Calculated properties

r2SCAN gives tetragonal CuFeO in P4/nmm a shear modulus of 60.3 GPa, a Young's modulus of 162 GPa, a Poisson ratio of 0.34, a density of 7.28 g/cm³, a hydrostatic bulk modulus of 173 GPa and a universal anisotropy index of 0.64.